Computed values

Within PBE, cubic GaP is found to have a conventional cell volume of 168.3 Å³ and a number of formula units Z of 4.
Within PET-OMAD-S (machine-learned potential), NaTl-type LiCd is found to have a conventional cell volume of 287.5 Å³ and a number of atoms in the cell of 16.
BaRhSiH (P4/nmm) was studied in r2SCAN, where its conventional cell volume equals 162.7 Å³, its number of formula units Z equals 2 and its volume per atom equals 20.34 Å³.
CrSi2O5 (C2/m) was studied in r2SCAN+U+rVV10, where its conventional cell volume (Z = 4) equals 469.4 Å³.